DFT results

Ru (Fm-3m)
functional: GGA-PBE
conventional cell volume (4 atoms): 55.79 Å³

Ba3Au2Ge4 (C2/m)
functional: r²SCAN
conventional cell volume: 508.1 Å³
number of formula units Z: 2
volume per atom: 28.23 Å³